DFT results

Task: estimate the at 0 K, PBEsol result for RbIrPbH₆ [F-43m, no. 216].
Answer: largest clamped Pockels coefficient r 54.33 pm/V, largest clamped n³r 710.1 pm/V and largest clamped n³r over the permittivity along the field 19.17 pm/V